{"formula": "Y3IrGa3Si2", "sg": "P-62m, hexagonal", "xc": "r2SCAN", "cell volume per atom [Å^3/atom]": 19}